mBEEF predicts that Cu5Si (P-62m) has an energy of formation of 0.0 eV per atom.
r2SCAN meta-GGA predicts that monoclinic Au1 La6 Pt5 (#12) has an energy of formation of -1.2 eV per atom.
DFT-LDA gives orthorhombic Rh1 Ta1 (#63) (remark: doubtful: it includes the strain energy of another functional's geometry) an energy of formation of -0.4 eV per atom.
DFT-LDA gives Li2AgAs (P63/mmc) an energy of formation of -0.5 eV per atom.
r2SCAN meta-GGA gives Y4RhAu3 (P4/mmm) an energy of formation of -0.9 eV per atom.
r2SCAN+rVV10 predicts that C16H18N2Zn (P-1) has an energy of formation of 0.0 eV per atom.
RPA@r2SCAN gives cubic Mo1 Ti1 V2 (#225) an energy of formation of 0.0 eV per atom.
r2SCAN+D4 predicts that tetragonal Eu2 Ge2 O1 S6 Zn1 (#113) has an energy of formation of -1.4 eV per atom.
HSE06 hybrid DFT predicts that monoclinic Al4 As1 B2 N4 P1 (#8) (remark: doubtful: it includes the strain energy of another functional's geometry) has an energy of formation of -0.9 eV per atom.
r2SCAN meta-GGA gives orthorhombic Ru3 Sc2 Sn1 (#65) an energy of formation of -0.5 eV per atom.
r2SCAN+U gives hexagonal Fe3 O9 Rh2 Sc1 (#193) an energy of formation of -1.8 eV per atom.
r2SCAN meta-GGA gives cubic Fe1 Ga1 Pb1 (#216) (remark: not the ground state) an energy of formation of 0.3 eV per atom.